compound; symmetry; method; γ [mJ/(mol K²)]
Zr₂TaC₂; P3̄m1, #164; PBEsol with the coupling to phonons; 7.45